{"formula": "Li3EuMnN3", "sg": "R-3", "xc": "r²SCAN", "N 2p orbital occupancy per atom": 4.3, "centre of gravity of the occupied N 2p states with respect to the top of the valence band [eV]": -3.82}
{"formula": "RbTlGa2F8", "sg": "I-4", "xc": "r²SCAN", "Ga 4s orbital occupancy per atom": 0.4, "centre of gravity of the occupied Ga 4s states with respect to the top of the valence band [eV]": -5.59, "Ga 4p orbital occupancy per atom": 0.6, "centre of gravity of the occupied Ga 4p states with respect to the top of the valence band [eV]": -3.63, "F 2p orbital occupancy per atom": 5.6, "centre of gravity of the occupied F 2p states with respect to the top of the valence band [eV]": -2.64}
{"formula": "CaCu2O3", "sg": "Cmmm", "xc": "r²SCAN+U", "Cu 3d orbital occupancy per atom": 9.2, "centre of gravity of the occupied Cu 3d states with respect to the top of the valence band [eV]": -3.82, "O 2p orbital occupancy per atom": 5.2, "centre of gravity of the occupied O 2p states with respect to the top of the valence band [eV]": -2.85}
{"formula": "CoNi2Pt6", "sg": "P-1", "xc": "r²SCAN", "Co 3d orbital occupancy per atom": 7.6, "normalized first moment of the occupied Co 3d projected density of states about EF [eV]": -2.76, "Ni 3d orbital occupancy per atom": 8.7, "normalized first moment of the occupied Ni 3d projected density of states about EF [eV]": -2.12, "Pt 5d orbital occupancy per atom": 9.0, "normalized first moment of the occupied Pt 5d projected density of states about EF [eV]": -3.63}
{"formula": "Ba12In3O4", "sg": "Im-3", "xc": "r²SCAN+rVV10", "Ba 5p orbital occupancy per atom": 5.9, "normalized first moment of the occupied Ba 5p projected density of states about EF [eV]": -14.16, "In 5s orbital occupancy per atom": 1.6, "normalized first moment of the occupied In 5s projected density of states about EF [eV]": -4.69, "In 5p orbital occupancy per atom": 3.5, "normalized first moment of the occupied In 5p projected density of states about EF [eV]": -0.59}
{"formula": "Y10NiSb5", "sg": "Pmc21", "xc": "r²SCAN+rVV10", "Y 4d orbital occupancy per atom": 2.1, "normalized first moment of the occupied Y 4d projected density of states about EF [eV]": -1.94, "Ni 3d orbital occupancy per atom": 8.8, "normalized first moment of the occupied Ni 3d projected density of states about EF [eV]": -2.19, "Sb 5s orbital occupancy per atom": 1.5, "normalized first moment of the occupied Sb 5s projected density of states about EF [eV]": -9.92}
{"formula": "Tl2AgAsCl6", "sg": "I4/m", "xc": "r²SCAN+rVV10", "Tl 6s orbital occupancy per atom": 2.0, "centre of gravity of the occupied Tl 6s states with respect to the top of the valence band [eV]": -4.20, "Tl 6p orbital occupancy per atom": 0.7, "Ag 4d orbital occupancy per atom": 9.8, "centre of gravity of the occupied Ag 4d states with respect to the top of the valence band [eV]": -2.78, "As 4s orbital occupancy per atom": 2.0}
{"formula": "Co2Ga", "sg": "I4/mmm", "xc": "r²SCAN", "Co 3d orbital occupancy per atom": 7.8, "normalized first moment of the occupied Co 3d projected density of states about EF [eV]": -2.76, "Ga 4s orbital occupancy per atom": 1.2, "normalized first moment of the occupied Ga 4s projected density of states about EF [eV]": -7.85, "Ga 4p orbital occupancy per atom": 2.6, "normalized first moment of the occupied Ga 4p projected density of states about EF [eV]": -4.53}
{"formula": "NiIr3", "sg": "I4/mmm", "xc": "r²SCAN", "Ni 3d orbital occupancy per atom": 8.7, "normalized first moment of the occupied Ni 3d projected density of states about EF [eV]": -2.25, "Ir 5d orbital occupancy per atom": 7.9, "normalized first moment of the occupied Ir 5d projected density of states about EF [eV]": -3.76}
{"formula": "InGa3Sb4", "sg": "P-43m", "xc": "r²SCAN+rVV10", "Sb 5s orbital occupancy per atom": 1.4, "centre of gravity of the occupied Sb 5s states with respect to the top of the valence band [eV]": -9.61, "Sb 5p orbital occupancy per atom": 3.4, "centre of gravity of the occupied Sb 5p states with respect to the top of the valence band [eV]": -2.92}
{"formula": "Sc(BF4)3", "sg": "P63/m", "xc": "r²SCAN", "Sc 3d orbital occupancy per atom": 0.9, "centre of gravity of the occupied Sc 3d states with respect to the top of the valence band [eV]": -3.87, "B 2p orbital occupancy per atom": 0.8, "centre of gravity of the occupied B 2p states with respect to the top of the valence band [eV]": -4.55, "F 2p orbital occupancy per atom": 5.5, "centre of gravity of the occupied F 2p states with respect to the top of the valence band [eV]": -2.30}
{"formula": "Y6PS5", "sg": "C2/m", "xc": "r²SCAN", "Y 4d orbital occupancy per atom": 2.1, "P 3p orbital occupancy per atom": 3.9, "normalized first moment of the occupied P 3p projected density of states about EF [eV]": -3.70, "S 3p orbital occupancy per atom": 4.7, "normalized first moment of the occupied S 3p projected density of states about EF [eV]": -5.47}
{"formula": "Heusler Ni2CuSb", "xc": "r²SCAN", "Sb 5p orbital occupancy per atom": 3.8, "normalized first moment of the occupied Sb 5p projected density of states about EF [eV]": -5.20}
{"formula": "SrIn2SnBr6", "sg": "R3", "xc": "r²SCAN+rVV10", "In 5s orbital occupancy per atom": 2.0, "centre of gravity of the occupied In 5s states with respect to the top of the valence band [eV]": -2.25, "In 5p orbital occupancy per atom": 0.8, "Sn 5s orbital occupancy per atom": 2.0, "centre of gravity of the occupied Sn 5s states with respect to the top of the valence band [eV]": -5.04, "Sn 5p orbital occupancy per atom": 1.4}
{"formula": "Tl3Pu2ZrTe6", "sg": "C2/m", "xc": "r²SCAN+rVV10", "Zr 4d orbital occupancy per atom": 2.8, "centre of gravity of the occupied Zr 4d states with respect to the top of the valence band [eV]": -2.89, "Te 5s orbital occupancy per atom": 1.6, "centre of gravity of the occupied Te 5s states with respect to the top of the valence band [eV]": -11.41, "Te 5p orbital occupancy per atom": 4.4, "centre of gravity of the occupied Te 5p states with respect to the top of the valence band [eV]": -2.92}
{"formula": "CdSnF6", "sg": "R-3", "xc": "r²SCAN", "F 2p orbital occupancy per atom": 5.7, "centre of gravity of the occupied F 2p states with respect to the top of the valence band [eV]": -1.38}
{"formula": "PaPd6Cu", "sg": "P4/mmm", "xc": "r²SCAN", "Cu 3d orbital occupancy per atom": 9.8, "normalized first moment of the occupied Cu 3d projected density of states about EF [eV]": -1.96}
{"formula": "GdPaO4", "sg": "R-3m", "xc": "r²SCAN", "Pa 5f orbital occupancy per atom": 1.5, "centre of gravity of the occupied Pa 5f states with respect to the top of the valence band [eV]": -1.54, "O 2p orbital occupancy per atom": 4.7, "centre of gravity of the occupied O 2p states with respect to the top of the valence band [eV]": -1.87}
{"formula": "HfNbZn2", "sg": "P4/mmm", "xc": "r²SCAN", "Hf 5d orbital occupancy per atom": 3.5, "normalized first moment of the occupied Hf 5d projected density of states about EF [eV]": -1.99, "Nb 4d orbital occupancy per atom": 4.8, "normalized first moment of the occupied Nb 4d projected density of states about EF [eV]": -1.65, "Zn 3d orbital occupancy per atom": 9.9, "normalized first moment of the occupied Zn 3d projected density of states about EF [eV]": -7.24}
{"formula": "ScPd2AgGa2", "sg": "P-3m1", "xc": "r²SCAN", "Ga 4s orbital occupancy per atom": 1.3, "normalized first moment of the occupied Ga 4s projected density of states about EF [eV]": -6.81, "Ga 4p orbital occupancy per atom": 2.4, "normalized first moment of the occupied Ga 4p projected density of states about EF [eV]": -3.23}
{"formula": "ZnCoMnF6", "sg": "P-31c", "xc": "r²SCAN+U", "Zn 3d orbital occupancy per atom": 10, "centre of gravity of the occupied Zn 3d states with respect to the top of the valence band [eV]": -4.55, "Co 3d orbital occupancy per atom": 7.1, "centre of gravity of the occupied Co 3d states with respect to the top of the valence band [eV]": -2.56, "Mn 3d orbital occupancy per atom": 5.1, "centre of gravity of the occupied Mn 3d states with respect to the top of the valence band [eV]": -1.74}
{"formula": "CeGdCu2O2Se2", "sg": "P4mm", "xc": "r²SCAN", "Ce 5d orbital occupancy per atom": 1.3, "centre of gravity of the occupied Ce 5d states with respect to the top of the valence band [eV]": -5.26, "Ce 4f orbital occupancy per atom": 1.2, "centre of gravity of the occupied Ce 4f states with respect to the top of the valence band [eV]": -0.59, "Gd 5d orbital occupancy per atom": 1.3, "centre of gravity of the occupied Gd 5d states with respect to the top of the valence band [eV]": -5.28}
{"formula": "Pd14AuSn", "sg": "Amm2", "xc": "r²SCAN", "Sn 5p orbital occupancy per atom": 2.5, "normalized first moment of the occupied Sn 5p projected density of states about EF [eV]": -4.41}
{"formula": "BaRh4O8", "sg": "R-3m", "xc": "r²SCAN", "Ba 5p orbital occupancy per atom": 5.9, "normalized first moment of the occupied Ba 5p projected density of states about EF [eV]": -12.24, "Rh 4d orbital occupancy per atom": 7.1, "normalized first moment of the occupied Rh 4d projected density of states about EF [eV]": -2.73, "O 2p orbital occupancy per atom": 4.8, "normalized first moment of the occupied O 2p projected density of states about EF [eV]": -4.21}
{"formula": "Ba5PdAg", "sg": "P21/m", "xc": "r²SCAN", "Ba 5p orbital occupancy per atom": 6.0, "normalized first moment of the occupied Ba 5p projected density of states about EF [eV]": -14.57, "Pd 4d orbital occupancy per atom": 9.7, "normalized first moment of the occupied Pd 4d projected density of states about EF [eV]": -2.99, "Ag 4d orbital occupancy per atom": 9.9, "normalized first moment of the occupied Ag 4d projected density of states about EF [eV]": -4.79}
{"formula": "KScPuCl6", "sg": "P-31c", "xc": "r²SCAN+U", "Pu 5f orbital occupancy per atom": 5.8, "centre of gravity of the occupied Pu 5f states with respect to the top of the valence band [eV]": -0.59, "Cl 3p orbital occupancy per atom": 5.5, "centre of gravity of the occupied Cl 3p states with respect to the top of the valence band [eV]": -5.48}
{"formula": "La3Pd7Ga2", "sg": "I4/mmm", "xc": "r²SCAN", "La 5d orbital occupancy per atom": 2.0, "normalized first moment of the occupied La 5d projected density of states about EF [eV]": -2.68, "La 4f orbital occupancy per atom": 0.2, "normalized first moment of the occupied La 4f projected density of states about EF [eV]": -2.46, "Pd 4d orbital occupancy per atom": 9.3, "normalized first moment of the occupied Pd 4d projected density of states about EF [eV]": -3.13}
{"formula": "La6Ru2Zn", "sg": "C2/m", "xc": "r²SCAN", "La 5d orbital occupancy per atom": 2.4, "normalized first moment of the occupied La 5d projected density of states about EF [eV]": -1.56, "La 4f orbital occupancy per atom": 0.2, "normalized first moment of the occupied La 4f projected density of states about EF [eV]": -1.44, "Ru 4d orbital occupancy per atom": 7.3, "normalized first moment of the occupied Ru 4d projected density of states about EF [eV]": -2.16}
{"formula": "LaNi3Ga2", "sg": "P6/mmm", "xc": "r²SCAN", "Ga 4s orbital occupancy per atom": 1.2, "normalized first moment of the occupied Ga 4s projected density of states about EF [eV]": -7.14, "Ga 4p orbital occupancy per atom": 2.3, "normalized first moment of the occupied Ga 4p projected density of states about EF [eV]": -3.41}
{"formula": "SrLaPd", "sg": "Cmcm", "xc": "r²SCAN+rVV10", "La 5d orbital occupancy per atom": 2.2, "normalized first moment of the occupied La 5d projected density of states about EF [eV]": -1.94, "La 4f orbital occupancy per atom": 0.2, "normalized first moment of the occupied La 4f projected density of states about EF [eV]": -2.28, "Pd 4d orbital occupancy per atom": 9.3, "normalized first moment of the occupied Pd 4d projected density of states about EF [eV]": -3.46}
{"formula": "BaAg2BiSb", "sg": "P4/nmm", "xc": "r²SCAN+rVV10", "Ba 5p orbital occupancy per atom": 6.0, "normalized first moment of the occupied Ba 5p projected density of states about EF [eV]": -13.85, "Ag 4d orbital occupancy per atom": 9.8, "normalized first moment of the occupied Ag 4d projected density of states about EF [eV]": -4.87, "Bi 6s orbital occupancy per atom": 1.9, "normalized first moment of the occupied Bi 6s projected density of states about EF [eV]": -10.95}
{"formula": "KLiScBr5", "sg": "C2/c", "xc": "r²SCAN+rVV10", "K 3p orbital occupancy per atom": 6.0, "centre of gravity of the occupied K 3p states with respect to the top of the valence band [eV]": -11.80, "Sc 3d orbital occupancy per atom": 1.5, "Br 4p orbital occupancy per atom": 5.6, "centre of gravity of the occupied Br 4p states with respect to the top of the valence band [eV]": -1.25}